DFT results

| crystal | symmetry | theory | result |
|---|---|---|---|
| ThNa₂N₂ | P3̄m1 | r²SCAN | cell volume (Z = 1) 78.90 Å³; volume per atom 15.78 Å³ |
| rutile MgF₂ | - | LDA | unit cell volume (6 atoms) 62.57 Å³ |
| PaOF₃ | C2/c | r²SCAN | volume of the unit cell (20 atoms) 298.4 Å³; volume per atom 14.92 Å³ |
| Cd₃Pb₂S₃Te₂ | R3m | HSE06 | conventional cell volume (hexagonal axes) 983.7 Å³; number of atoms in the cell 30; volume per atom 32.79 Å³ |
| Zn₇Ni | Fm3̄m | SevenNet-0 (machine-learned potential) | volume of the unit cell 444.6 Å³; number of atoms in the cell 32 |
| Cs₃TeH | Pm3̄m | PBE+D3(BJ) | conventional cell volume (Z = 1) 204.8 Å³ |
| Cu₃IrTa₄ | Pmmm | HSE06 | cell volume 121.1 Å³; number of atoms in the cell 8; volume per atom 15.14 Å³ |
| SnScBiO₅ | Cc | r2SCAN+rVV10 | volume of the unit cell (64 atoms) 844.2 Å³; volume per atom 13.19 Å³ |